* trigonal Cr2AlBa2F11 (space group P32, trigonal): r2SCAN+U number of 2p electrons per fluorine atom in filled states 5.7, barycentre of the filled part of the F 2p band referenced to the valence band edge Ev -5.56 eV
* Sc6CoAs2 (space group P-62m): r²SCAN number of 3d electrons per scandium atom in filled states 1.9, mean energy of the filled scandium 3d states measured from the Fermi level -1.71 eV, number of 3d electrons per cobalt atom in filled states 7.9, mean energy of the filled cobalt 3d states measured from the Fermi level -1.94 eV, number of 4s electrons per arsenic atom in filled states 1.6, mean energy of the filled arsenic 4s states measured from the Fermi level -11.56 eV
* Y2ZnMnO6 (space group P21/c): r2SCAN+U number of 4d electrons per yttrium atom in filled states 1.2, barycentre of the filled part of the Y 4d band referenced to the valence band edge Ev -2.81 eV, number of 3d electrons per zinc atom in filled states 9.9, barycentre of the filled part of the Zn 3d band referenced to the valence band edge Ev -4.37 eV, number of 3d electrons per manganese atom in filled states 4.8, barycentre of the filled part of the Mn 3d band referenced to the valence band edge Ev -3.58 eV
* LiTaN2 (space group C2/c): r²SCAN number of 5d electrons per tantalum atom in filled states 2.6, barycentre of the filled part of the Ta 5d band referenced to the valence band edge Ev -4.03 eV, number of 2p electrons per nitrogen atom in filled states 4.3, barycentre of the filled part of the N 2p band referenced to the valence band edge Ev -2.89 eV
* tetragonal SnCuPd2 (space group P4/mmm, tetragonal): r²SCAN number of 5p electrons per tin atom in filled states 2.7, mean energy of the filled tin 5p states measured from the Fermi level -4.47 eV
* tetragonal Ir3CoY2Si4 (space group P-4m2, tetragonal): r²SCAN number of 4d electrons per yttrium atom in filled states 2.1, mean energy of the filled yttrium 4d states measured from the Fermi level -2.96 eV, number of 3d electrons per cobalt atom in filled states 8.0, mean energy of the filled cobalt 3d states measured from the Fermi level -1.73 eV, number of 5d electrons per iridium atom in filled states 8.1, mean energy of the filled iridium 5d states measured from the Fermi level -3.57 eV
* trigonal W2TlRb3S8 (space group P-3m1, trigonal): r2SCAN+rVV10 number of 4p electrons per rubidium atom in filled states 6.0, barycentre of the filled part of the Rb 4p band referenced to the valence band edge Ev -10.29 eV, number of 6s electrons per thallium atom in filled states 1.8, barycentre of the filled part of the Tl 6s band referenced to the valence band edge Ev -3.86 eV, number of 6p electrons per thallium atom in filled states 1.1, number of 5d electrons per tungsten atom in filled states 4.6
* monoclinic NpSbTe4 (space group C2/m, monoclinic): r2SCAN+rVV10 number of 6d electrons per neptunium atom in filled states 2.4, number of 5f electrons per neptunium atom in filled states 4.0, mean energy of the filled neptunium 5f states measured from the Fermi level -0.95 eV, number of 5s electrons per antimony atom in filled states 1.8, mean energy of the filled antimony 5s states measured from the Fermi level -8.99 eV, number of 5p electrons per antimony atom in filled states 2.7